With r²SCAN, we obtain for ScTe (P6₃/mmc, hexagonal) an optical transmission window width above the lowest-energy plasmon of 0.00 eV, a hyperbolic bandwidth of 0.00 eV, a CIELAB chroma of 20, a CIELAB L* of 54, an a* (redness/greenness) of 20 and a CIE b* of 2.

With r2SCAN+rVV10, we obtain for Ac₂SrTe₂Se (Immm, orthorhombic) an optical transmission window width above the lowest-energy plasmon of 0.02 eV, a hyperbolic bandwidth of 0.00 eV, a CIELAB chroma of 21, a CIELAB L* of 34, an a* (redness/greenness) of 18 and a CIE b* of -10.

With r2SCAN+rVV10, we obtain for Na4SnSb3 (Pmm2) an optical transmission window width above the lowest-energy plasmon of 1.59 eV, a hyperbolic bandwidth of 1.26 eV, a CIELAB chroma of 2, a CIELAB L* of 80, an a* (redness/greenness) of -2 and a CIE b* of 1.